Calculated properties

Within HISS, Ag$_{4}$SrAs$_{2}$ (R-3m) is found to have a volume of the conventional unit cell (hexagonal axes, 21 atoms) of 443.9 Å³ and a volume per atom of 21.14 Å³.
K$_{2}$NiCl$_{5}$ (I4mm) was studied in MACE-MPA-0 (machine-learned potential), where its volume of the conventional unit cell equals 460.1 Å³, its number of atoms in the cell equals 16 and its volume per atom equals 28.76 Å³.